Simulation summary

tetragonal ZrNb₂Ga₂ (space group #127) by r2SCAN meta-GGA -> interband ε2 (0.5 eV) 34, interband ε2 (0.75 eV) 28, interband ε2 (1 eV) 25, interband ε2 (1.25 eV) 25, interband ε2 (1.5 eV) 19, interband ε2 (2 eV) 17
sulvanite Cu₃NbTe₄ (space group #215) by r2SCAN meta-GGA -> density 6.22 g/cm³, energy above competing phases -101 meV/atom, cohesive energy 3.76 eV/atom